First-principles data

La3CuAl3Ge2 [P-62m]; DFT (r2SCAN); lightness (L*): 80; CIELAB a*: 0.00; b* (CIELAB color): 1; CIELAB chroma C*: 1
tetragonal SrPdPtGe2 [P4/nmm]; DFT (r2SCAN); lightness (L*): 84; CIELAB a*: 0.00; b* (CIELAB color): 16; CIELAB chroma C*: 16
Pt2AuSi4 [R-3m]; DFT (r2SCAN); lightness (L*): 78; CIELAB a*: -1; b* (CIELAB color): 6; CIELAB chroma C*: 6
Sr3Pd4Bi2 [C2/m]; r2SCAN+rVV10; lightness (L*): 75; CIELAB a*: 2; b* (CIELAB color): 8; CIELAB chroma C*: 8
tetragonal Hf8Al [I4/mmm]; DFT (r2SCAN); lightness (L*): 79; CIELAB a*: 0.00; b* (CIELAB color): 7; CIELAB chroma C*: 7
rhombohedral AgPdSe2 [R-3m]; DFT (r2SCAN); lightness (L*): 89; CIELAB a*: -3; b* (CIELAB color): 8; CIELAB chroma C*: 8
orthorhombic La5RhSn2 [Pbam]; DFT (r2SCAN); lightness (L*): 74; CIELAB a*: 1; b* (CIELAB color): 3; CIELAB chroma C*: 4
hexagonal AlRhO2 [P63/mmc]; DFT (r2SCAN); lightness (L*): 78; CIELAB a*: 4; b* (CIELAB color): 7; CIELAB chroma C*: 8
cubic NbNiSn [F-43m]; DFT (r2SCAN); lightness (L*): 82; CIELAB a*: -7; b* (CIELAB color): 2; CIELAB chroma C*: 8
hexagonal SrPd4Zn6 [P-6m2]; DFT (r2SCAN); lightness (L*): 90; CIELAB a*: 2; b* (CIELAB color): 14; CIELAB chroma C*: 14
LaTeS [P4/nmm]; r2SCAN+rVV10; lightness (L*): 68; CIELAB a*: 5; b* (CIELAB color): 26; CIELAB chroma C*: 26